Computed values

We ran r²SCAN+rVV10 shifted to the HSE06 gap on triclinic C$_{12}$H$_{28}$N$_{6}$NiS$_{2}$ in P$\bar{1}$, no. 2 and found that its refractive index at 589 nm in a direction 31° from the b axis is 1.61, its principal refractive index at 589 nm (axis inclined 56° to c) is 1.63 and its principal refractive index at 589 nm (axis inclined 35° to c) is 1.86. When zircon-type VLaO$_{4}$ (under uniaxial strain of +2% in the [100] direction, other dimensions fixed) is calculated with HSE06+BSE (remark: doubtful), the binding energy of the lowest Q = 0 exciton is 1.140 eV, the E$_{X}$ (lowest bright state) is 3.916 eV and the refractive index at λ = 589 nm from the Bethe–Salpeter equation is 2.105. We ran HSE06 with spin–orbit coupling on holes in orthorhombic ordered Sn$_{0.25}$Ge$_{0.75}$O$_{2}$ in Immm, no. 71 and found that its thermopower at 900 K for a doping level of 1e+18 cm⁻³ is 690 μV K⁻¹, its thermopower at 900 K for a doping level of 1e+19 cm⁻³ is 492 μV K⁻¹, its thermopower at 900 K for a doping level of 1e+20 cm⁻³ is 298 μV K⁻¹ and its thermopower at 900 K for a doping level of 1e+21 cm⁻³ is 131 μV K⁻¹. We ran r²SCAN+U+rVV10 on rhombohedral CH$_{2}$CoO$_{3}$ in R$\bar{3}$, no. 148 and found that its cobalt 3d occupation number per atom is 7.2, its barycentre of the filled part of the Co 3d band referenced to the valence band edge E$_{v}$ is -2.33 eV, its hydrogen 1s occupation number per atom is 0.6, its barycentre of the filled part of the H 1s band referenced to the valence band edge E$_{v}$ is -6.60 eV, its carbon 2p occupation number per atom is 2.0 and its barycentre of the filled part of the C 2p band referenced to the valence band edge E$_{v}$ is -7.20 eV. We ran the study of a defect in HSE06 (with r²SCAN+rVV10's lattice and size correction) on interstitial H in Cd2SnGeAs4 in I-4 and found that its HSE06 ΔE$_{form}$(H_i, q = +1) at the top of the valence band with the chemical potential taken from H$_{2}$ gas is 0.94 eV. We ran HSE06 on Mg3ZnS3Te in R3m and found that its lowest zone-centre optic mode frequency (negative when imaginary) is 81.86 cm⁻¹. When the monoclinic SnCdCu$_{2}$Te$_{3}$S(010) surface in Cm, no. 8 (outermost layer CdSnTeS, subsurface Cu, from the bulk band edges) is calculated with HSE06, the VBM depth below vacuum is 5.2 eV. When a film of PbSe(111) (Fm$\bar{3}$m) on Zn$_{2}$SiO$_{4}$(21$\bar{3}$1) (R$\bar{3}$) is calculated with r²SCAN+rVV10 with HSE06 band edges, the valence band lineup (film measured from the substrate) is 3.31 eV. We ran r²SCAN+D3(BJ) on HfSnSe2Te2 in P3m1 (at 6 GPa) and found that its density of states within about 0.4 eV of the Fermi energy is 0.248 states/eV per atom. We ran r²SCAN on orthorhombic Ga$_{9}$Rh$_{2}$Sr$_{3}$ in Immm, no. 71 (remark: metallic, and in good metals electrons carry most of the heat) and found that its bulk modulus divided by modulus of rigidity is 1.42, its longitudinal speed of sound is 4.06 km s⁻¹, its speed of sound (transverse waves) is 2.45 km s⁻¹, its mean sound velocity v$_{m}$ is 2.71 km s⁻¹, its Debye temperature T$_{D}$ is 296 K and its minimal lattice thermal conductivity (k$_{min}$) is 0.67 W/m-K. We ran AM05 on monoclinic In$_{5}$BNAs$_{5}$ in Cm, no. 8 and found that its computed E$_{gap}$ is 0.0 eV. We ran r²SCAN on Ba7Mg in Fm-3m and found that its total magnetic moment per atom is 0.0 μ_B/atom. When monolayer HfS2 on TiN(100) is calculated with r²SCAN+rVV10, the energy per unit area to separate the interface into unrelaxed slabs is 0.944 J/m^2, the interfacial separation d$_{int}$ is 2.79 Å, the work function Φ of the contact is 2.88 eV and the vacuum level (VL) shift due to the added sheet is 2.15 eV. We ran r²SCAN on tetragonal SnAu$_{2}$Tm$_{2}$ in P4$_{2}$/mnm, no. 136 and found that its unscreened intraband plasma energy is 3.28 eV, its minimum unscreened ħω_p over polarizations is 2.82 eV, its energy of the lowest plasmon mode is 14.34 eV, its solar absorptivity of the opaque material is 37 %, its visible light transmittance of a 10 nm film is 19 % and its energy width ΔE of the hyperbolic window is 0.00 eV. We ran r²SCAN+U+rVV10 and HSE06 on FeSb2F12 in P-1 and found that its ε(0) is 5. When tetragonal Al$_{2}$MgHf in P4/mmm, no. 123 is calculated with GGA-PBEsol, the directionally averaged resistivity–mean free path product is 15.37 10⁻¹⁶ Ω m², the ρλ figure of merit for basal-plane transport is 15.69 10⁻¹⁶ Ω m², the ρλ along the c-axis is 14.77 10⁻¹⁶ Ω m², the Voigt-Reuss-Hill Poisson ratio ν$_{VRH}$ is 0.197, the longitudinal sound velocity v$_{l}$ (polycrystalline) is 5.596 km s⁻¹ and the transverse wave speed c$_{T}$ in a polycrystalline solid is 3.437 km s⁻¹. We ran r²SCAN+rVV10 on monoclinic C$_{4}$H$_{14}$Cl$_{4}$HgN$_{2}$ in P2$_{1}$/c, no. 14 and found that its conduction-band effective mass at 13° from the c axis is 0.77 m0, its electron effective mass along the b axis is 0.96 m0 and its electron eff. mass (13° off the (100) normal) is 1.9 m0. When tetragonal Ag$_{2}$RaGeS$_{4}$ in I$\bar{4}$2m, no. 121 is calculated with r²SCAN, the silver 4d occupation number per atom is 9.9, the barycentre of the filled part of the Ag 4d band referenced to the valence band edge E$_{v}$ is -3.64 eV, the germanium 4s occupation number per atom is 1.2, the barycentre of the filled part of the Ge 4s band referenced to the valence band edge E$_{v}$ is -10.89 eV, the germanium 4p occupation number per atom is 2.2 and the sulfur 3p occupation number per atom is 4.9. When orthorhombic PbCdNa$_{2}$S$_{2}$Se$_{2}$ in Fmm2, no. 42 is calculated with PBEsol+D3 (remark: doubtful: the gap is so narrow that the bands may be inverted), the m$_{e}$* is 0.17 m0. When holes in KSbP2S6 in P21 is calculated with HSE06 with spin–orbit coupling, the thermopower at 900 K for a doping level of 1e+18 cm⁻³ is 779 μV K⁻¹, the thermopower at 900 K for a doping level of 1e+19 cm⁻³ is 581 μV K⁻¹, the thermopower at 900 K for a doping level of 1e+20 cm⁻³ is 384 μV K⁻¹ and the thermopower at 900 K for a doping level of 1e+21 cm⁻³ is 195 μV K⁻¹. We ran r²SCAN on Pt5GaSi in P4/mmm and found that its reflectance at 450 nm is 61 %, its reflectance at 550 nm is 59 %, its reflectance at 633 nm is 61 % and its reflectance at 650 nm is 62 %. We ran PET-MAD-S 1.6 (machine-learned potential) on orthorhombic AlScAgLiSe$_{4}$ in Ama2, no. 40 and found that its shear modulus (VRH average) is 11.53 GPa, its Young's modulus (Voigt–Reuss–Hill average) is 31.47 GPa, its max. Γ phonon freq. (computed cell) is 393.7 cm⁻¹, its energy relative to the I$\bar{4}$ ordering is 75.63 meV per atom, its Voigt-Reuss-Hill Poisson ratio ν$_{VRH}$ is 0.365 and its longitudinal sound velocity v$_{l}$ (polycrystalline) is 3.649 km s⁻¹. When Sr6Ce2O9 in Cmcm is calculated with HSE06, the computed minimum direct band gap is 2.46 eV and the computed energy gap including spin-orbit interaction is 2.28 eV. We ran r²SCAN on tetragonal FeMn$_{2}$S$_{3}$ in P4/nmm, no. 129 and found that its D$_{calc}$ is 4.16 g/cc, its E$_{hull}$ (compound itself excluded from the hull) is 73 meV per atom, its atomisation energy per atom is 4.19 eV atom⁻¹ and its N(E$_{F}$) is 0.37 per eV per atom.